DFT results

ZnCdSSe (#6)
functional: PET-OMAD-S+D3(BJ) (machine-learned potential)
volume of the unit cell: 181.8 Å³
number of formula units Z: 2

ZnGeAs2 (#115)
functional: DFT-r2SCAN
cell volume: 90.23 Å³
number of formula units Z: 1